{"compound": "orthorhombic FeAlF5", "space_group": "Immm, No. 71", "method": "r2SCAN+U", "remark": "has imaginary modes", "most negative phonon frequency [1/cm]": -39, "upper limit of the phonon spectrum [1/cm]": 782, "highest LO phonon frequency at Γ [1/cm]": 782}